When TaPd [P4/nmm] is calculated with r2SCAN, the mean on site force constant (Ta) is 206 N/m and the mean on site force constant (Pd) is 138 N/m.
When InTi3N5 [Pm] is calculated with r2SCAN, the volume is 14.0 Å³/atom.
When GeSbSe2I [C2/m] is calculated with r2SCAN+rVV10, the field gradient Vzz (Sb) is -16.5 ×10²¹ V/m², the field gradient's asymmetry (Sb) is 0.02, the quadrupole coupling size (Sb) is 217 MHz, the highest NQR line (Sb) is 65.0 MHz, the field gradient Vzz (I) is -25.9 ×10²¹ V/m² and the field gradient's asymmetry (I) is 0.43.
When ordered Mg0.5Zn0.5BeS2 [P-42m] (biaxial ε_∥ = +1%, (001) plane) is calculated with r2SCAN, the energy relative to the unstrained cell is 1.224 meV/atom and the mean in-plane stress, positive in tension is 1.099 GPa.
When Hf2CuAg3 [P4mm] is calculated with r2SCAN, the mean Bader basin volume (Hf) is 15.1 Å³, the mean Bader basin volume (Cu) is 16.1 Å³ and the mean Bader basin volume (Ag) is 19.7 Å³.
We ran r2SCAN+U on Pr4V5Si4O22 [P-1] (remark: 4f levels left out; 4f moments left out) and found that its gap slope with pressure is -13.6 meV/GPa, its theoretical gap slope with log volume is 2.26 eV, its theoretical least direct gap slope with log volume is 1.47 eV, its log moment slope with log volume is 0.10 and its hydrostatic bulk modulus is 166 GPa.
We ran r2SCAN on Li8PuO6 [R-3] and found that its theoretical band gap is 1.13 eV.
We ran r2SCAN on RhIr [R-3m] and found that its interband ε2 (3 eV) is 16 and its interband ε2 (5 eV) is 4.2.
When beta-Si3N4 (uniaxially strained by -1.6% along [0001]) is calculated with PBEsol, the lattice constant a is 7.650 Å, the lattice constant c is 2.864 Å, the density is 3.210 g/cm³, the mean distance to the nearest neighbour is 1.730 Å, the shortest distance from N to its first shell of neighbours is 1.729 Å and the longest distance from N to its first shell of neighbours is 1.740 Å. In experiments on unstrained Si3N4 (β, P63/m), a = 7.61, c = 2.92 Å and the density is 3.2 g/cm³ (whisker).
When a dilute Cu solute in V8C7 [P4332] is calculated with r2SCAN (remark: it replaces V; with a chemical potential of -1.21 eV for the replaced atom), the heat of solution from its element is 2.67 eV.
When SrP4 [P2_1/c] is calculated with r2SCAN+rVV10, the energy above hull is 81 meV/atom, the cohesive energy is 3.79 eV/atom and the density is 2.80 g/cm³.
We ran r2SCAN+rVV10 on C17H12O5 [P-1] and found that its theoretical least direct gap is 2.88 eV.
We ran r2SCAN+rVV10 with HSE06 band edges on a bilayer with YOI on top of ZrSe2 (remark: this method failed a lab check: barrier for holes) and found that its hole barrier from the lower sheet into the upper is 0.863 eV.
When Cr2WO6 [Pbcn] is calculated with r2SCAN+U+rVV10, the largest atomic moment is 2.29 μB, the magnetisation is 0.00 T and the lead of parallel spins over the best other order is -8 meV per magnetic atom. In experiments on Cr2WO6 (P42/mnm), the ordered moment is 2.14 μB (for Cr, 4.2 K).
We ran r2SCAN on Ca4HfN4 [P-1] and found that its electronic permittivity is 5.39, its ionic permittivity is 8.32, its refractive index is 2.32, its birefringence is 0.043, its reflectance below the gap is 0.158 and its electronic polarisability is 21.4 Å³ per formula unit.
We ran r2SCAN+rVV10 on a (1 0 2) slab of CdBeTe2 [I-42d] (top layer Te, then Cd2Be2Te2) and found that its tensile surface stress averaged over directions is 0.3 N/m.